First-principles data

We ran PBE on SrTiO3 (space group R3m, rhombohedral) and found that its conventional cell volume (hexagonal axes, Z = 3) is 185.1 Å³.

When La2GaSi2 (space group C2/m) is calculated with r²SCAN, the conventional cell volume (20 atoms) is 486.4 Å³ and the volume per atom is 24.32 Å³.

We ran r2SCAN+rVV10 on TlBH4 (space group F-43m, cubic) and found that its conventional cell volume is 302.2 Å³ and its number of atoms in the cell is 24.

We ran r2SCAN+SOC on Nb2WMo (space group C2/m, monoclinic) and found that its conventional cell volume is 133.7 Å³, its number of formula units Z is 2 and its volume per atom is 16.71 Å³.

We ran PBEsol on ScTaRu (space group Pmmm) and found that its conventional cell volume is 200.8 Å³ and its number of atoms in the cell is 12.

We ran r²SCAN on SrCoN (space group Cmcm, orthorhombic) and found that its conventional cell volume is 225.0 Å³, its number of atoms in the cell is 12 and its volume per atom is 18.75 Å³.

When Ga2Se2Te (space group I4_1md, tetragonal) is calculated with PBEsol, the conventional cell volume is 563.4 Å³ and the number of formula units Z is 4.

When RbZr5Te8 (space group C2/m, monoclinic) is calculated with r2SCAN+rVV10, the conventional cell volume is 832.7 Å³ and the number of formula units Z is 2.

We ran PET-OMAD-S (machine-learned potential) on ScVSi2 (space group Pmn21) and found that its conventional cell volume (Z = 2) is 120.0 Å³.

When CoIr3 (space group Pm-3m, cubic) is calculated with PET-OMat-S (machine-learned potential), the conventional cell volume is 54.60 Å³, the number of formula units Z is 1 and the volume per atom is 13.65 Å³.

When Ge2SbTe2 (space group R3m, rhombohedral) is calculated with r2SCAN+rVV10, the conventional cell volume (hexagonal axes, 30 atoms) is 845.4 Å³ and the volume per atom is 28.18 Å³.

We ran PET-OMat-S+D3(BJ) (machine-learned potential) on BiSeCl (space group Pnma, orthorhombic) and found that its conventional cell volume is 329.6 Å³ and its number of atoms in the cell is 12.

We ran mBEEF on Ba2CuO3 (space group Immm, orthorhombic) and found that its conventional cell volume (12 atoms) is 207.3 Å³.

We ran PBEsol+U on antiperovskite Gd3AlC and found that its conventional cell volume is 117.6 Å³ and its number of atoms in the cell is 5.

We ran PBE on La2PtIn5Ga5 (space group I-4m2, tetragonal) and found that its conventional cell volume (Z = 2) is 635.3 Å³.

We ran r²SCAN on BaSrScNbO6 (space group Cm) and found that its conventional cell volume is 271.6 Å³ and its number of formula units Z is 2.

We ran r²SCAN on NaSr3TaO6 (space group R-3c, rhombohedral) and found that its conventional cell volume (hexagonal axes, 66 atoms) is 961.0 Å³.

We ran optB88-vdW on NbWS4 (space group Cm, monoclinic) and found that its conventional cell volume is 225.6 Å³, its number of atoms in the cell is 12 and its volume per atom is 18.80 Å³.

We ran r²SCAN on CaMg2N2 (space group P-3m1, trigonal) and found that its conventional cell volume (Z = 1) is 65.35 Å³ and its volume per atom is 13.07 Å³.

When Sc6Rh5Pd (space group Immm) is calculated with r²SCAN, the conventional cell volume (Z = 2) is 402.2 Å³.

When CSi2N4 (space group P21/m) is calculated with GFN1-xTB (tight binding), the conventional cell volume is 130.9 Å³ and the number of atoms in the cell is 14.

When CoCuAl6 (space group P-6m2) is calculated with PBEsol, the conventional cell volume is 115.8 Å³ and the number of formula units Z is 1.

When Ce2BiN (space group P4/nmm) is calculated with r2SCAN+rVV10, the conventional cell volume (Z = 2) is 206.7 Å³.

When CdLa2VO6 (space group R-3, rhombohedral) is calculated with r²SCAN, the conventional cell volume (hexagonal axes, Z = 3) is 394.1 Å³.

When NaScGeO4 (space group I-4, tetragonal) is calculated with SevenNet-l3i5 (machine-learned potential), the conventional cell volume (Z = 2) is 234.6 Å³.

We ran HISS on Na2CoS2 (space group Ibam, orthorhombic) (remark: doubtful: it relaxed to a cell whose proportions differ from the given one's by over 8%) and found that its conventional cell volume is 422.4 Å³ and its number of atoms in the cell is 20.

When ordered PbSe0.6Te0.4 (space group Immm, orthorhombic) is calculated with r²SCAN, the conventional cell volume (20 atoms) is 632.9 Å³.

We ran PBE on BaZn2Ga2 (space group P4/nmm) and found that its conventional cell volume is 226.9 Å³, its number of atoms in the cell is 10 and its volume per atom is 22.69 Å³.

When Hf2BSe (space group R3m, rhombohedral) is calculated with r²SCAN, the conventional cell volume (hexagonal axes, Z = 3) is 203.1 Å³.

When Mg2Cu (space group Fddd, orthorhombic) is calculated with PET-OMATPES (a learned potential that was trained on r2SCAN), at its own relaxed structure and not DFT's, the conventional cell volume (Z = 16) is 849.6 Å³ and the volume per atom is 17.70 Å³.

When Nb2ZnIn (space group I4/mmm, tetragonal) is calculated with r²SCAN, the conventional cell volume (8 atoms) is 141.4 Å³ and the volume per atom is 17.68 Å³.

We ran rVV10 on B2 ScIr (space group Pm-3m, cubic) and found that its conventional cell volume is 34.32 Å³ and its number of formula units Z is 1.